DFT results

formula, space group, case, functional, remark, specific surface energy [J/m^2]
ordered Mg0.25Zn0.75Se(210), P-43m, -, r2SCAN+rVV10, -, 0.73
NiSr2TeO6(100), I4/m, -, r2SCAN+U, -, 1.27
Zr2O(11-20), P-3m1, 8.2 Å film, MS-PBEl, doubtful: it includes the strain energy of another functional's geometry, 1.78
Li3La2(BO3)3, P21/c, (100) surface, r²SCAN, -, 0.82
Pt12Si5, I4/m, (112) surface, r²SCAN, -, 1.41
K2SnCl4·H2O, Pnma, "(100) surface, ending in 2 Cl over H, Sn, HO and 2 K", r²SCAN, -, 0.21
NiAs-type NiPo(10-10), -, 10.8 Å film, PET-MAD-S 1.6 (machine-learned potential), -, 0.59
HgK2GeSe4(100), I-42m, 15.9 Å film, BLYP, doubtful: it includes the strain energy of another functional's geometry, 0.15
InAuBaS3(112), Cmcm, -, r2SCAN+rVV10, perhaps lowered by a distortion, 0.46
PtNiCo6(331), Fm-3m, -, r²SCAN, -, 2.40
Ir8W(001), I4/mmm, 3.8 Å film, DFT-LDA, doubtful: it includes the strain energy of another functional's geometry, 4.04
Mn8BeCa7Te8O48(101), P1, -, r2SCAN+U, may be polar, 1.07
RhPdAl2, Fm-3m, (110) surface, r²SCAN, -, 1.44
RbSbO2(001), C2/c, 7.0 Å film, r²SCAN, -, 0.31
Mg3N2(0001), P6_3/mmc, -, r²SCAN, may be polar, 1.68
GaBe2F7(0001), R-3, -, r²SCAN, -, 0.73